Calculated properties

Calculations on rhombohedral TlCdAsTe₃ (R3m, rhombohedral) with HSE06 with spin-orbit coupling yield a HSE06+SOC band gap indirectness (E_dir − Eg) of 0.26 eV and a ΔE_valley (VBM, HSE06) of 0.000 meV.